Q: What does HSE06 + SOC give for negative charge carriers (e⁻) in trisilver arsenate [C2/c, monoclinic]?
A: The (S²σ/τ)_max at T = 300 K is 3.0 ×10¹⁰ W/(m K² s), the (S²σ/τ)_max at T = 600 K is 8.4 ×10¹⁰ W/(m K² s) and the (S²σ/τ)_max at T = 900 K is 15 ×10¹⁰ W/(m K² s).

Q: What does HSE06 + SOC give for p-type carriers in phenakite (beryllium orthosilicate)?
A: The (S²σ/τ)_max at T = 300 K is 15 ×10¹⁰ W/(m K² s), the (S²σ/τ)_max at T = 600 K is 27 ×10¹⁰ W/(m K² s) and the (S²σ/τ)_max at T = 900 K is 33 ×10¹⁰ W/(m K² s).